We ran HSE06 on a H interstitial defect (H_i) in monoclinic Pt2SnS6 in C2/m and found that its trap level E_t − E_v (+/0) is 1.30 eV, its trap depth E_c − E_t (+/0) is 0.63 eV, its trap level E_t − E_v (0/−) is 1.36 eV and its trap depth E_c − E_t (0/−) is 0.57 eV. We ran vdW-DF on tetragonal TaRuCu2 in I4/mmm and found that its E_form is -0.08 eV/atom. We ran r²SCAN+U on monoclinic CeMoO4Cl in Pc and found that its depth of the opposite-spin VBM below the overall VBM is 1.82 eV and its width of the fully spin-polarized energy window above the CBM is 0.00 eV. When NaMnPaSe4 in Imma is calculated with r²SCAN+rVV10, the calculated band-gap energy is 1.02 eV. We ran r2SCAN on TcPt3 in I4/mmm and found that its g(E_F) is 0.57 per eV per atom. We ran r2SCAN on Ca3Zn4Al2 in C2/m and found that its interband contribution to ε_2 at 0.5 eV is 79, its interband contribution to ε_2 at 0.75 eV is 44, its interband contribution to ε_2 at 1 eV is 31, its interband contribution to ε_2 at 1.25 eV is 26, its interband contribution to ε_2 at 1.5 eV is 27 and its interband contribution to ε_2 at 2 eV is 16. When trigonal KP3O8 in P-3 is calculated with r²SCAN shifted to the HSE06 gap, the refractive index extrapolated to infinite wavelength is 1.59, the electronic dielectric constant is 2.52, the refractive index at a wavelength of 589 nm is 1.60, the Δn (long-wavelength limit) is 0.023, the Δn at 589 nm is 0.025 and the Abbe number is 86. We ran r²SCAN+rVV10 on monoclinic Na3LaNd2Te6 in C2/m and found that its density-of-states mass of conduction electrons is 1.2 m0, its conduction-band effective DOS at 300 K is 3.2e+19 per cm³, its spacing of the two lowest CBs is 0.26 eV, its hole mass is 0.87 m0, its hole DOS effective mass is 2.2 m0 and its valence-band effective DOS at 300 K is 8e+19 per cm³.